Computed values

rock-salt LiI (100) with a cubic CdSe (100) overlayer | r2SCAN+rVV10 | work of separation: 0.506 J/m² | shortest distance across: 2.69 Å | interface dipole: 0.228 eV
cubic GaAs (110) with a cubic CoSi (100) overlayer | r2SCAN+rVV10 (remark: this method failed a lab check: work of separation) | work of separation: 1.43 J/m²
Fm-3m TiC(100) on Ia-3 AgSbF6(100) | r2SCAN+rVV10 (remark: this method failed a lab check: work of separation) | work of separation: 0.86 J/m²
pyrochlore Ca2Ta2O7 (110) with a cubic HfO2 (110) overlayer | r2SCAN+rVV10 | work of separation: 2.00 J/m² | shortest distance across: 1.94 Å | interface dipole: -0.722 eV
hexagonal AgCoO2 (0001) with a hexagonal Na3P (0001) overlayer | r2SCAN+rVV10 | work of separation: 2.66 J/m² | shortest distance across: 2.20 Å | interface dipole: -1.87 eV
hexagonal Li3As (0001) with a fcc Au (111) overlayer | r2SCAN+rVV10 (remark: this method failed a lab check: work of separation) | work of separation: 1.11 J/m²
Fm-3m Au(100) on Fm-3m SrSe(100) | r2SCAN+rVV10 (remark: this method failed a lab check: work of separation) | work of separation: 0.998 J/m²
hexagonal BN (0001) with a cubic ZnSe2 (100) overlayer | r2SCAN+rVV10 | work of separation: 0.263 J/m² | shortest distance across: 3.36 Å | interface dipole: 0.225 eV
fcc Cu (111) with a B2 VTc (100) overlayer, coincidence cell 2 | r2SCAN+rVV10 | work of separation: 3.60 J/m² | shortest distance across: 2.50 Å | contact potential: -0.992 eV
cubic K2PdCl6 (110) with an orthorhombic Sb2Se3 (100) overlayer | r2SCAN+rVV10 | work of separation: 0.17 J/m² | shortest distance across: 2.96 Å | interface dipole: -1.29 eV
P31c Ge3N4(10-10) on C2/m BiSe2(100) | r2SCAN+rVV10 | work of separation: 1.21 J/m² | shortest distance across: 2.18 Å | interface dipole: -0.26 eV
tetragonal Rb2HgO2 (001) with a tetragonal SrHCl (001) overlayer, coincidence cell 2 | r2SCAN+rVV10 | work of separation: 0.159 J/m² | shortest distance across: 3.35 Å | interface dipole: 0.108 eV